Calculated properties

| compound | symmetry | case | theory | result |
|---|---|---|---|---|
| ordered Cs₂Ga₀.₅Al₀.₅Bi₂ | Pnma | temperature: 300 | Boltzmann equation in r2SCAN | mean lattice thermal conductivity in r2SCAN at 300 K 0.29 W/(m K); lattice thermal conductivity in its worst direction at 300 K by the Boltzmann equation in r2SCAN 0.22 W/(m K); ratio of the best direction's lattice thermal conductivity to the worst's at 300 K by the Boltzmann equation in r2SCAN 1.76; mean width of the phonons, as a share of their frequency, at 300 K by the Boltzmann equation in r2SCAN 3.67 %; share of the lattice thermal conductivity that is tunnelling between modes at 300 K by the Boltzmann equation in r2SCAN 20.49 % |
| ZnBe₁₅O₁₆ | P4̄m2 | temperature: 300 | Boltzmann equation in r2SCAN | mean lattice thermal conductivity in r2SCAN at 300 K 121.2 W/(m K); mean width of the phonons, as a share of their frequency, at 300 K by the Boltzmann equation in r2SCAN 0.27 %; share of the lattice thermal conductivity that is tunnelling between modes at 300 K by the Boltzmann equation in r2SCAN 0.78 % |